Within HSE06 + SOC, electrons in HfSn2F8 (C2/m) is found to have a Seebeck coefficient (1e+18 cm⁻³ doping, 900 K) of -745 uV/K, a Seebeck coefficient (1e+19 cm⁻³ doping, 900 K) of -547 uV/K, a Seebeck coefficient (1e+20 cm⁻³ doping, 900 K) of -348 uV/K and a Seebeck coefficient (1e+21 cm⁻³ doping, 900 K) of -150 uV/K.
CB electrons in Bi2Sn5S8 (P-3m1, no. 164) was studied in HSE06 + SOC, where its Seebeck coefficient (1e+18 cm⁻³ doping, 900 K) equals 66 uV/K, its Seebeck coefficient (1e+19 cm⁻³ doping, 900 K) equals 60 uV/K, its Seebeck coefficient (1e+20 cm⁻³ doping, 900 K) equals -14 uV/K and its Seebeck coefficient (1e+21 cm⁻³ doping, 900 K) equals -62 uV/K.
Electrons in PbSeO3 (P21/m) was studied in r2SCAN + SOC, where its Seebeck coefficient (1e+18 cm⁻³ doping, 900 K) equals -630 uV/K, its Seebeck coefficient (1e+19 cm⁻³ doping, 900 K) equals -433 uV/K, its Seebeck coefficient (1e+20 cm⁻³ doping, 900 K) equals -246 uV/K and its Seebeck coefficient (1e+21 cm⁻³ doping, 900 K) equals -121 uV/K.
Within r2SCAN + SOC, p-type carriers in AgScP2S6 (P-31c, no. 163) is found to have a Seebeck coefficient (1e+18 cm⁻³ doping, 900 K) of 833 uV/K, a Seebeck coefficient (1e+19 cm⁻³ doping, 900 K) of 634 uV/K, a Seebeck coefficient (1e+20 cm⁻³ doping, 900 K) of 436 uV/K and a Seebeck coefficient (1e+21 cm⁻³ doping, 900 K) of 237 uV/K.
P-type carriers in pyrargyrite Ag3SbS3 was studied in HSE06 + SOC, where its Seebeck coefficient (1e+18 cm⁻³ doping, 900 K) equals 553 uV/K, its Seebeck coefficient (1e+19 cm⁻³ doping, 900 K) equals 357 uV/K and its Seebeck coefficient (1e+20 cm⁻³ doping, 900 K) equals 173 uV/K.
Holes in C8H6Br2HgN4 (P21/c) was studied in r2SCAN + SOC, where its Seebeck coefficient (1e+18 cm⁻³ doping, 900 K) equals 746 uV/K, its Seebeck coefficient (1e+19 cm⁻³ doping, 900 K) equals 548 uV/K, its Seebeck coefficient (1e+20 cm⁻³ doping, 900 K) equals 351 uV/K and its Seebeck coefficient (1e+21 cm⁻³ doping, 900 K) equals 162 uV/K.
Holes in antiperovskite Ba3SnO (Pm-3m) was studied in r2SCAN + SOC (remark: The undoped crystal's own electrons and holes change the coefficient by 10 μV/K or more up to 10¹⁹ per cm³ at 300 K, up to 10²⁰ at 600 K and up to 10²⁰ at 900 K, and the second set's often at heavier doping and lower temperature too. Those values hang on the overlap, and on giving electrons and holes the same relaxation time. r2SCAN can close a real gap. HSE06 gives these bands a gap of 0.04 eV), where its Seebeck coefficient (1e+18 cm⁻³ doping, 900 K) equals 39 uV/K, its Seebeck coefficient (1e+19 cm⁻³ doping, 900 K) equals 49 uV/K, its Seebeck coefficient (1e+20 cm⁻³ doping, 900 K) equals 111 uV/K and its Seebeck coefficient (1e+21 cm⁻³ doping, 900 K) equals 109 uV/K.
P-type carriers in chalcopyrite AgGaSe2 was studied in r2SCAN + SOC (remark: The undoped crystal's own electrons and holes change the coefficient by 10 μV/K or more up to 10¹⁸ per cm³ at 900 K, and the second set's often at heavier doping and lower temperature too. Those values hang on the gap, and on giving electrons and holes the same relaxation time. r2SCAN usually makes a gap too narrow. HSE06 gives these bands a gap of 1.41 eV), where its Seebeck coefficient (1e+18 cm⁻³ doping, 900 K) equals 526 uV/K, its Seebeck coefficient (1e+19 cm⁻³ doping, 900 K) equals 496 uV/K, its Seebeck coefficient (1e+20 cm⁻³ doping, 900 K) equals 309 uV/K and its Seebeck coefficient (1e+21 cm⁻³ doping, 900 K) equals 150 uV/K.